LaPt in No. 63 by optB88-vdW -> unit cell volume 203.6 Å³, number of formula units Z 4
CdMnCr4Se8 in No. 216 by DFT (PBEsol) -> volume of the unit cell 1186 Å³, number of atoms in the cell 56
AgO in P42/mmc by DFT (PBEsol) -> cell volume 57.15 Å³, number of atoms in the cell 4
Sr2Rh2Ga3 in No. 12 by r2SCAN meta-GGA -> cell volume (14 atoms) 298.6 Å³
Ni12Si7 in No. 166 by DFT (PBE) -> conventional cell volume (hexagonal axes) 707.4 Å³, number of formula units Z 3
Ca3AsBr3 in No. 221 by MS0 -> unit-cell volume (7 atoms) 211.8 Å³
Pd2GaSb in No. 31 by r2SCAN meta-GGA -> cell volume V 142.8 Å³, number of atoms in the cell 8
Ti4PtAg in No. 65 by SevenNet-0 (machine-learned potential) -> unit cell volume 201.6 Å³, number of formula units Z 2
AgNi2Sn in No. 225 by DFT (PBEsol) -> unit cell volume (Z = 4) 225.6 Å³, volume per atom 14.10 Å³
GaN by GFN1-xTB (tight binding) -> unit-cell volume (4 atoms) 51.83 Å³, volume per atom 12.96 Å³
rock-salt LaO in Fm-3m by r2SCAN meta-GGA -> cell volume (8 atoms) 137.3 Å³
NiIn3 in No. 194 by r2SCAN meta-GGA -> unit cell volume 188.2 Å³, number of atoms in the cell 8, volume per atom 23.53 Å³
2H-WS2 by vdW-DF2 -> unit-cell volume (6 atoms) 120.9 Å³, volume per atom 20.16 Å³
CsRbSe in P4/nmm by DFT (PBEsol) -> unit cell volume (Z = 2) 267.7 Å³, volume per atom 44.62 Å³
rhombohedral BiAlO3 in R3c by PET-OMat-S (machine-learned potential) -> cell volume V (hexagonal axes) 341.7 Å³, number of atoms in the cell 30
Ag3AuCd2O8 in No. 2 by r2SCAN meta-GGA -> unit cell volume (14 atoms) 175.2 Å³, volume per atom 12.51 Å³
beta-Ga2Se3 in No. 9 by PBEsol+D3 -> unit cell volume 479.8 Å³, number of formula units Z 4
TaNb3O10 in No. 8 by SevenNet-l3i5 (machine-learned potential) -> unit cell volume (28 atoms) 402.3 Å³, volume per atom 14.37 Å³
LaBiFeAlO6 in No. 146 by HSE03 (remark: not the ground state) -> cell volume V (hexagonal axes, Z = 3) 346.6 Å³
C10H10N8Ni in No. 2 by r2SCAN+rVV10 -> unit cell volume (58 atoms) 593.9 Å³, volume per atom 10.24 Å³
MgB4 in Pnma by PET-OMat (a learned potential that was trained on PBE), at its own relaxed structure and not DFT's -> unit cell volume 179.6 Å³, number of atoms in the cell 20, volume per atom 8.980 Å³
Fe2Ga3 in No. 164 by r2SCAN meta-GGA -> unit-cell volume 73.55 Å³, number of formula units Z 1
BAl3P2As2 in Cmm2 by DFT (PBEsol) -> volume of the unit cell 306.4 Å³, number of formula units Z 2
InAlN2 in No. 156 by DFT (PBE) -> conventional cell volume (4 atoms) 53.02 Å³, volume per atom 13.26 Å³